DFT results

Compound  Space group  System  Method  Remark  Result  observed
Cu10Sn3 in which Ni and Zn respectively replace 8 of 20 Cu and 2 of 6 Sn atoms  -  -  DFT (r2SCAN)  it fails the test of stability  (V_compound − V_elements)/V_elements -7.96 %; heat of formation (ΔH_form) -0.0596 eV/atom; reaction energy for formation from competing phases 0.0817 eV/atom  -
W2Nb intermetallic  #63  -  PBEsol+DMFT  -  Sommerfeld parameter γ 2.988 mJ/(mol K²)  -
Pt3Zn IMC  -  -  DFT (r2SCAN)  -  (V_compound − V_elements)/V_elements -2.00 %; heat of formation (ΔH_form) -140.8 kJ/mol; reaction energy for formation from competing phases -18.4 kJ/mol; E 203 GPa; bulk modulus (K) 235 GPa; modulus of rigidity (G) 75 GPa  -
Sc4NiRu2Sn intermetallic  #166  -  DFT (r2SCAN)  -  distance to the convex hull 67 meV/atom; cohesive energy 5.15 eV per atom; DOS at the Fermi level 0.40 per eV per atom; unenhanced Sommerfeld coefficient γ 7.52 mJ/(mol K²); ρ_calc 6.61 g/cm³; formation energy with SOC -0.568 eV per atom  -
zinc indium nitride Zn3InN3  #160  -  PET-MAD, harmonic, at constant volume, on a structure that the potential relaxed and DFT didn't  -  harmonic heat capacity at 298 K by a learned potential 142.8 J/(mol K)  -
titanium nitride Ti4N  #221  -  PBEsol+DMFT  -  Sommerfeld parameter γ 15.040 mJ/(mol K²)  -
NbSiC2  R3m  -  PBEsol+DMFT  -  Sommerfeld parameter γ 4.736 mJ/(mol K²)  -
AgLaOTe  #129  -  DFT (r2SCAN)  -  phonon entropy S_ph(50 K) 26.4 J/(mol K); phonon entropy S_ph(100 K) 64.8 J/(mol K); phonon entropy S_ph(200 K) 118.8 J/(mol K); phonon entropy S_ph(298 K) 154.8 J/(mol K); phonon entropy S_ph(600 K) 222.0 J/(mol K); phonon entropy S_ph(1000 K) 272.4 J/(mol K)  -
La8CuAl2 intermetallic  #12  -  DFT (r2SCAN)  -  distance to the convex hull 19 meV/atom; cohesive energy 4.07 eV per atom; DOS at the Fermi level 0.83 per eV per atom; unenhanced Sommerfeld coefficient γ 21.4 mJ/(mol K²); ρ_calc 6.03 g/cm³  -
Ir2Sn3  P63/mmc  -  r2SCAN, harmonic, at constant volume  -  C_V(298 K) from r2SCAN harmonic phonons 120.5 J/(mol K)  -
chromium cobalt telluride CrCoTe  #63  P = 4 GPa  PBEsol+DMFT  -  Sommerfeld parameter γ 5.559 mJ/(mol K²)  -
scandium zirconium oxide Sc2ZrO5  #63  -  PET-MAD, harmonic, on a structure that the potential relaxed and DFT didn't  -  MLIP ratio of the top to the bottom of the first phonon gap (1 if gapless) 1; zero-point energy from a machine-learned potential 68.1 meV/atom; vibrational contribution to the entropy at T = 298 K (ML potential) 138.4 J/(mol K)  -
GaCdSbTe  #160  -  r2SCAN+rVV10  -  phonon entropy S_ph(50 K) 34.4 J/(mol K); phonon entropy S_ph(100 K) 76.0 J/(mol K); phonon entropy S_ph(200 K) 134.8 J/(mol K); phonon entropy S_ph(298 K) 172.8 J/(mol K); phonon entropy S_ph(600 K) 241.2 J/(mol K); phonon entropy S_ph(1000 K) 291.6 J/(mol K)  -
calcium cobalt nickel germanide CaCoNiGe2  #119  (100) slab, slab thickness = 7.9 Å  PBEsol+DMFT  -  Sommerfeld parameter γ 19.195 mJ/(mol K²)  -
Sc8CuC4  I4/m  -  DFT (r2SCAN)  -  distance to the convex hull 106 meV/atom; cohesive energy 5.57 eV per atom; DOS at the Fermi level 0.49 per eV per atom; unenhanced Sommerfeld coefficient γ 15.1 mJ/(mol K²); ρ_calc 3.58 g/cm³  -
CaCuAu4Ga2 intermetallic  #166  -  DFT (r2SCAN)  -  distance to the convex hull 94 meV/atom; cohesive energy 3.51 eV per atom; DOS at the Fermi level 0.32 per eV per atom; unenhanced Sommerfeld coefficient γ 6.08 mJ/(mol K²); ρ_calc 11.55 g/cm³; formation energy with SOC -0.352 eV per atom  -
amorphous Zn42Sn37In21 oxide  -  -  r2SCAN+rVV10  a learned potential made the glass  phonon entropy at room temperature 2.62 k_B per atom; zero-point energy per atom 62.6 meV/atom  -
sodium chromium selenide Na2CrSe3  #12  -  DFT (r2SCAN)  -  distance to the convex hull 100 meV/atom; cohesive energy 3.17 eV per atom; DOS at the Fermi level 0.32 per eV per atom; unenhanced Sommerfeld coefficient γ 4.56 mJ/(mol K²); ρ_calc 4.24 g/cm³  -
2H delafossite GaCuO2  -  -  PET-OMAD-S (machine-learned potential)  -  standard entropy at 298.15 K 87.60 J/(mol K)  GaCuO2 (R-3m): standard entropy = 83.3 J/(mol K) (298 K)
Y5Pd2Al4  Pbam  -  DFT (r2SCAN)  -  distance to the convex hull 22 meV/atom; cohesive energy 4.58 eV per atom; DOS at the Fermi level 0.57 per eV per atom; unenhanced Sommerfeld coefficient γ 14.7 mJ/(mol K²); ρ_calc 5.13 g/cm³  -
LaTi2Al4 intermetallic  #139  -  PBEsol+DMFT  -  Sommerfeld parameter γ 24.423 mJ/(mol K²)  -
amorphous B:H (75 at.% B and 25 at.% H, density 1.286 g/cm³)  -  -  r2SCAN+rVV10  a learned potential made the glass  phonon entropy at room temperature 0.837 k_B per atom; zero-point energy per atom 154 meV/atom  -
MoRbTeO6 (11-20) surface  #149  slab thickness = 5.3 Å  PBEsol+DMFT  -  Sommerfeld parameter γ 8.712 mJ/(mol K²)  -
Ba2SbAs  Cmcm  -  r2SCAN+rVV10  -  distance to the convex hull 65 meV/atom; cohesive energy 3.78 eV per atom; DOS at the Fermi level 0.05 per eV per atom; unenhanced Sommerfeld coefficient γ 0.44 mJ/(mol K²); ρ_calc 5.40 g/cm³; formation energy with SOC -1.208 eV per atom  -
iridium platinum phosphide IrPtP  #216  -  DFT (r2SCAN)  -  distance to the convex hull 131 meV/atom; cohesive energy 5.75 eV per atom; DOS at the Fermi level 0.64 per eV per atom; unenhanced Sommerfeld coefficient γ 4.53 mJ/(mol K²); ρ_calc 15.68 g/cm³; formation energy with SOC -0.328 eV per atom  -
Y6CoSb2  P-62m  -  PBEsol+DMFT  -  Sommerfeld parameter γ 31.383 mJ/(mol K²)  -
CaCu2Al  P63/mmc  -  DFT (r2SCAN)  -  distance to the convex hull 0.0 meV/atom; cohesive energy 3.65 eV per atom; DOS at the Fermi level 0.39 per eV per atom; unenhanced Sommerfeld coefficient γ 3.64 mJ/(mol K²); ρ_calc 4.20 g/cm³  -
technetium nitride Tc8N  #164  -  DFT (r2SCAN)  -  distance to the convex hull 12 meV/atom; cohesive energy 6.17 eV per atom; DOS at the Fermi level 0.74 per eV per atom; unenhanced Sommerfeld coefficient γ 15.75 mJ/(mol K²); ρ_calc 11.04 g/cm³  -
CaFe6Al6  Immm  -  DFT (r2SCAN)  -  distance to the convex hull 31 meV/atom; cohesive energy 4.21 eV per atom; DOS at the Fermi level 0.45 per eV per atom; unenhanced Sommerfeld coefficient γ 13.8 mJ/(mol K²); ρ_calc 4.83 g/cm³  -
CaCuAgIn intermetallic  #216  -  DFT (r2SCAN)  -  distance to the convex hull 133 meV/atom; cohesive energy 3.02 eV per atom; DOS at the Fermi level 0.41 per eV per atom; unenhanced Sommerfeld coefficient γ 3.88 mJ/(mol K²); ρ_calc 6.78 g/cm³  -
Mg5Al2Sn intermetallic  #140  -  DFT (r2SCAN)  -  distance to the convex hull 124 meV/atom; cohesive energy 2.36 eV per atom; DOS at the Fermi level 0.45 per eV per atom; unenhanced Sommerfeld coefficient γ 8.40 mJ/(mol K²); ρ_calc 2.78 g/cm³; formation energy with SOC 0.015 eV per atom  -
zinc vanadium telluride ZnV2Te4  #141  -  r2SCAN+rVV10  -  distance to the convex hull 59 meV/atom; cohesive energy 3.59 eV per atom; DOS at the Fermi level 0.16 per eV per atom; unenhanced Sommerfeld coefficient γ 2.59 mJ/(mol K²); ρ_calc 6.13 g/cm³; formation energy with SOC -0.504 eV per atom  -